DFT results

the bands' velocities (r2SCAN, with PBEsol's spin-orbit correction) predicts that orthorhombic LaSiSb [Cmcm] (spin-orbit: if heavy) has an intraband plasma energy at the r2SCAN level of 4.55 eV.